DFT results

Q: What does r²SCAN with HSE06 band edges give for Al on Sn's site in Ag2MgSnS4 [P-42m] (in the growth that favours it most)?
A: The defect formation energy of the 0 charge state for EF at the valence band edge is 1.18 eV and the defect formation energy of the -1 charge state for EF at the valence band edge is 1.26 eV.

Q: What does r²SCAN+rVV10 with HSE06 band edges give for a Se-for-S substitution (SeS) in HfS3 [Cmcm] (site 8g at 0.2 0.91 0.25, in the growth that favours it most)?
A: The defect formation energy of the 0 charge state for EF at the valence band edge is 0.14 eV, the defect formation energy of the -1 charge state for EF at the valence band edge is 1.93 eV and the defect formation energy of the -2 charge state for EF at the valence band edge is 3.48 eV.

Task: estimate the r²SCAN with HSE06 band edges result for a Fe-for-Zr substitution (FeZr) in ferroelectric orthorhombic ZrO2 (in the growth that favours it most).
Answer: defect formation energy of the +4 charge state for EF at the valence band edge 0.02 eV, defect formation energy of the +3 charge state for EF at the valence band edge 0.01 eV, defect formation energy of the 0 charge state for EF at the valence band edge 2.07 eV, defect formation energy of the -1 charge state for EF at the valence band edge 3.46 eV and defect formation energy of the -2 charge state for EF at the valence band edge 7.04 eV

Q: What does r²SCAN with HSE06 band edges give for a Cl-for-O substitution (ClO) in PrBO3 [Pnma] (site 4c at 0.1 0.25 0.57, in the growth that favours it most)?
A: The defect formation energy of the +1 charge state for EF at the valence band edge is -1.39 eV, the defect formation energy of the 0 charge state for EF at the valence band edge is 3.43 eV and the defect formation energy of the -1 charge state for EF at the valence band edge is 7.40 eV.